Computed values

| crystal | symmetry | method | remark | result | observed |
|---|---|---|---|---|---|
| V3Zn2N | P4132 | r2SCAN+DMFT at 600 K with a fixed double counting | - | percentage of magnetic-ion-derived states at the poorer edge of the DMFT gap E_g, reported as 0 if E_g is zero or set by a wide band 0.00 %; electronic heat capacity coefficient by DMFT 4.50 mJ/(mol K²) | - |
| a-C:H (47 at.% H, 1.947 g/cc) | - | r2SCAN+rVV10 | a learned potential made the glass; the glass is under strong stress | vibrational entropy S_vib at room temperature 0.548 k_B per atom; zero-point energy 241 meV per atom | - |
| Al₃Mn | I4/mmm | r2SCAN meta-GGA | - | energy above hull (E_hull) 28 meV per atom; atomization energy per atom 3.70 eV per atom; density of states at the Fermi level 0.33 per eV per atom; unenhanced Sommerfeld coefficient γ 3.08 mJ/(mol K²); ρ_calc 3.85 g/cc | Al3Mn (phase not stated): density 3.896 g/cm³ (X-ray) |
| Zr₅MgN₆ | C2/m | r2SCAN meta-GGA | - | energy above hull (E_hull) 17 meV per atom; atomization energy per atom 6.75 eV per atom; density of states at the Fermi level 0.26 per eV per atom; unenhanced Sommerfeld coefficient γ 7.3 mJ/(mol K²); ρ_calc 6.62 g/cc | - |